## GeAs2Se5 (P21)
r2SCAN+rVV10 results
unit cell volume: 429.8 Å³
number of formula units Z: 2

## Mg2Pt4AlGa3 (C2/c, monoclinic)
PET-OMAD-S (machine-learned potential) results
volume of the unit cell: 662.5 Å³
number of formula units Z: 4

## FrScF4 (Cmcm, orthorhombic)
r2SCAN results
volume of the unit cell: 485.8 Å³
number of atoms in the cell: 24

## cesium metaphosphate (Immm, orthorhombic)
PBEsol+D3(BJ) results
volume of the unit cell (20 atoms): 399.3 Å³
volume per atom: 19.96 Å³

## NaAuS2 (Pmmm, orthorhombic)
PBEsol results
unit cell volume (Z = 1): 89.64 Å³

## Mg3ZnSe4 (R-3m, rhombohedral)
LDA results
volume of the unit cell (hexagonal axes, 24 atoms): 470.4 Å³

## 1T-SnSSe
PET-OMat-S+D3(BJ) (machine-learned potential) results
volume of the unit cell: 72.66 Å³
number of atoms in the cell: 3

## Ag2CdSiTe3Se (P1)
r2SCAN+rVV10 results
cell volume V: 235.7 Å³
number of formula units Z: 1

## Pd9Pb (P4/mmm, tetragonal)
r2SCAN results
unit cell volume: 314.2 Å³
number of formula units Z: 2

## MgCdZnHgS4 (I-4, tetragonal)
HSE06 results
conventional cell volume (16 atoms): 374.0 Å³
volume per atom: 23.38 Å³

## NbCo4Ru (F-43m, cubic)
r2SCAN results
cell volume V: 295.9 Å³
number of atoms in the cell: 24

## ZnSn2SiO5 (P212121)
r2SCAN+rVV10 results
cell volume (Z = 4): 551.5 Å³